Computed values

[r2SCAN+rVV10 with HSE06 band edges] Fm-3m K2PdCl6(111) on Fd-3m Si(111): valence offset (film less substrate) = -0.833 eV, conduction offset (film less substrate) = 0.189 eV
[r2SCAN+rVV10 with HSE06 band edges] silver selenate (001)/rhombohedral indium monoselenide (0001) heterointerface: valence offset (film less substrate) = -0.651 eV, conduction offset (film less substrate) = 0.260 eV
[r2SCAN+rVV10 with HSE06 band edges] bismuth stannate (110)/cubic zinc sulfide (110) heterointerface: valence offset (film less substrate) = -1.10 eV
[r2SCAN+rVV10 with HSE06 band edges] Fm-3m CaF2(110) on R-3m CaCN2(01-12): valence offset (film less substrate) = -4.78 eV, conduction offset (film less substrate) = -0.14 eV
[r2SCAN+rVV10 with HSE06 band edges] P63/mmc BN(0001) on F-43m NbFeSb(110): valence offset (film less substrate) = -2.43 eV, conduction offset (film less substrate) = 1.83 eV
[r2SCAN+rVV10 with HSE06 band edges] sodium fluoride (100)/cadmium telluride (110) heterointerface, fit 2: valence offset (film less substrate) = -4.25 eV, conduction offset (film less substrate) = 3.30 eV
[r2SCAN+rVV10 with HSE06 band edges] cubic cadmium selenide (100)/strontium sulfide (100) heterointerface: valence offset (film less substrate) = 0.661 eV, conduction offset (film less substrate) = -1.36 eV
[r2SCAN+rVV10 with HSE06 band edges] bismuth orthosilicate (110)/aluminum arsenide (110) heterointerface: valence offset (film less substrate) = -2.00 eV, conduction offset (film less substrate) = 0.855 eV
[HSE06] silver indium sulfide (110)/magnesium germanium arsenide (110) heterointerface (remark: not checked against measurements): valence offset (film less substrate) = -0.66 eV, conduction offset (film less substrate) = -0.73 eV
[r2SCAN+rVV10 with HSE06 band edges] germanium selenide (001)/cesium bromide (110) heterointerface: valence offset (film less substrate) = 1.76 eV, conduction offset (film less substrate) = -2.47 eV
[r2SCAN+rVV10 with HSE06 band edges] I41/amd HfSiO4(100) on Fm-3m CaF2(111): valence offset (film less substrate) = 1.22 eV, conduction offset (film less substrate) = -0.98 eV
[r2SCAN+rVV10 with HSE06 band edges] GST(0001)/zinc silicon nitride (010) heterointerface: valence offset (film less substrate) = 1.82 eV, conduction offset (film less substrate) = -2.73 eV
[r2SCAN+rVV10 with HSE06 band edges] P-4m2 AlInAs2(112) [zincblende (110)] on Imma NiFe2O4(100) [spinel (110)]: valence offset (film less substrate) = 1.12 eV, conduction offset (film less substrate) = 0.00 eV
[r2SCAN+rVV10 with HSE06 band edges] thorium dioxide (110)/magnesium selenide (100) heterointerface: valence offset (film less substrate) = -2.49 eV, conduction offset (film less substrate) = 1.01 eV
[r2SCAN+rVV10 with HSE06 band edges] AlInAs2(100) [zincblende (110)]/Cu2HgSiTe4(001) heterointerface: valence offset (film less substrate) = -0.58 eV, conduction offset (film less substrate) = 0.12 eV
[r2SCAN+rVV10 with HSE06 band edges] DyNiSb(110)/germanium selenide (001) heterointerface (remark: 4f levels left out): valence offset (film less substrate) = -0.0905 eV, conduction offset (film less substrate) = -0.990 eV
[r2SCAN+rVV10 with HSE06 band edges] Fm-3m K2PdCl6(111) on I41/amd BaCu2O2(100): valence offset (film less substrate) = -0.955 eV, conduction offset (film less substrate) = -1.40 eV
[r2SCAN+rVV10 with HSE06 band edges] barium hexafluoronickelate(IV) (10-10)/tantalum oxynitride (100) heterointerface: valence offset (film less substrate) = -2.87 eV, conduction offset (film less substrate) = -1.97 eV
[r2SCAN+rVV10 with HSE06 band edges] P4/nmm BiOF(001) on Fm-3m PbSe(100): valence offset (film less substrate) = -3.26 eV
[r2SCAN+rVV10 with HSE06 band edges] C2/c Y2GeO5(20-1) on F-43m AlAs(110): valence offset (film less substrate) = -2.80 eV, conduction offset (film less substrate) = 1.08 eV
[r2SCAN+rVV10 with HSE06 band edges] copper gallium diselenide (110)/yttrium fluoride (010) heterointerface: valence offset (film less substrate) = 5.68 eV, conduction offset (film less substrate) = -3.27 eV
[r2SCAN+rVV10 with HSE06 band edges] aluminum arsenide (110)/barium stannate (110) heterointerface: valence offset (film less substrate) = 2.94 eV, conduction offset (film less substrate) = 2.33 eV
[r2SCAN+rVV10 with HSE06 band edges] P-31m InSiTe3(0001) on R-3m NaHoS2(0001) (remark: 4f levels left out): valence offset (film less substrate) = -0.51 eV, conduction offset (film less substrate) = -2.75 eV
[r2SCAN+rVV10 with HSE06 band edges] trigonal silica(10-10)/disilicon dinitride oxide (110) heterointerface: valence offset (film less substrate) = -1.24 eV, conduction offset (film less substrate) = -0.0315 eV
[r2SCAN+rVV10 with HSE06 band edges] AgCu2PS4(110)/magnesium germanide (111) heterointerface: valence offset (film less substrate) = -1.66 eV, conduction offset (film less substrate) = 0.42 eV
[r2SCAN+rVV10 with HSE06 band edges] strontium metaantimonate (10-12)/yttrium tantalate (001) heterointerface: valence offset (film less substrate) = -0.94 eV, conduction offset (film less substrate) = -1.71 eV
[r2SCAN+rVV10 with HSE06 band edges] calcium metaniobate (100)/cuprous oxide (111) heterointerface: valence offset (film less substrate) = -2.75 eV, conduction offset (film less substrate) = 0.586 eV
[r2SCAN+rVV10 with HSE06 band edges] AlGaAs2(112) [zincblende (110)]/bismuth metasilicate (100) heterointerface: valence offset (film less substrate) = 2.63 eV, conduction offset (film less substrate) = 0.638 eV
[r2SCAN+rVV10 with HSE06 band edges] P-31m SrSb2O6(10-12) on I4/mmm Ca2ZnN2(001): valence offset (film less substrate) = -4.00 eV, conduction offset (film less substrate) = -0.75 eV
[r2SCAN+rVV10 with HSE06 band edges] P6322 SrTa4O11(10-12) on Fm-3m GeTe(110): valence offset (film less substrate) = -4.14 eV, conduction offset (film less substrate) = 0.495 eV
[r2SCAN+rVV10 with HSE06 band edges] iridium triphosphide (100)/K2MgH4(001) heterointerface: valence offset (film less substrate) = 1.86 eV, conduction offset (film less substrate) = -2.05 eV
[r2SCAN+rVV10 with HSE06 band edges] Fm-3m Rb2Te(111) on Pmc21 AlInN2(100) [wurtzite (11-20)]: valence offset (film less substrate) = -0.155 eV, conduction offset (film less substrate) = -0.149 eV